Simulation summary

At the r2SCAN level, Y3IrB7 (space group Cmcm) shows an Y 4d PDOS per atom integrated over occupied states of 2.1, a centroid of the occupied Y 4d PDOS (EF = 0) of -3.46 eV, an Ir 5d PDOS per atom integrated over occupied states of 7.5, a centroid of the occupied Ir 5d PDOS (EF = 0) of -4.80 eV, a B 2p PDOS per atom integrated over occupied states of 2.4 and a centroid of the occupied B 2p PDOS (EF = 0) of -4.56 eV.